Calculated properties

According to r2SCAN meta-GGA, CoFe2Se4 (P2/c) has a total spin moment of 0.00 μB/formula unit. At the r2SCAN meta-GGA level, CsRbNa2O2 (P4/nmm) shows a magnetic moment of 0.00 μB per formula unit. According to r2SCAN+U, NiBO3 (R-3) has a total spin moment of 1.0 μB/formula unit. At the r2SCAN+U+rVV10 level, Cu3PdBr8 (C2/m) shows a total magnetic moment of 0.00 μB per formula unit. According to r2SCAN meta-GGA, triclinic Al10MgLi8O20 (No. 2) has a magnetic moment per formula unit of 0.00 μB. At the r2SCAN meta-GGA level, CuP15 (P21/m) shows a net moment of 0.00 μB/formula unit. At the rev-vdW-DF2 level, orthorhombic ZrSeBr (No. 59) shows a magnetic moment of 0.00 μB/formula unit. According to r2SCAN meta-GGA, cubic GaIrLi2 (No. 216) has a total spin moment of 0.00 μB per formula unit.